Calculated properties

[MS1] W2VCr2N5 [R3m] (remark: doubtful; another spin order may be lower): net moment = 3.56 μB/formula unit
[HISS] DyMn2O6 [P-31m]: total magnetic moment = 0.00 μB per formula unit
[DFT-r2SCAN] Ca3CrN3 [Cmcm]: net moment = 0.00 μB/formula unit
[DFT-r2SCAN] CuFe2InSe4 [I-42m]: total spin moment = 0.00 μB per formula unit
[r2SCAN+rVV10] ScCoNi3As4 [P21/m]: net moment m per formula unit = 0.00 μB
[DFT-PBEsol] CoAl2B6 [R-3m] (remark: another spin order may be lower): magnetic moment per formula unit = 1.66 μB
[DFT-r2SCAN] Ti2GeO6 [Pbcn]: magnetic moment = 0.00 μB/formula unit
[vdW-DF-cx] SnBr2 (tin dibromide) [Pnma]: net moment m per formula unit = 0.00 μB
[DFT-r2SCAN] Sr2Ag2In [P4/mbm]: net magnetic moment = 0.00 μB/formula unit
[r2SCAN+rVV10] CdPdCl4 [P-421m]: magnetic moment = 0.00 μB/formula unit
[DFT-HSE06] GdHg [Pm-3m]: magnetic moment per formula unit = 7.79 μB
[DFT-r2SCAN] CoNi15Cu4 [Cmme]: magnetic moment = 12.50 μB per formula unit
[DFT-PBE] MnFe2PdNi12 [R-3m] (remark: another spin order may be lower): net moment per formula unit = 16.08 μB
[r2SCAN+rVV10] Sc2ZrTiCo4 [P4/mmm] (remark: doubtful; another spin order may be lower): net moment per formula unit = 2.25 μB
[rev-vdW-DF2] MoMnIrGe [F-43m] (remark: doubtful): net moment m per formula unit = 2.11 μB
[r2SCAN+rVV10] VCrP [Pnma]: total spin moment per formula unit = 0.00 μB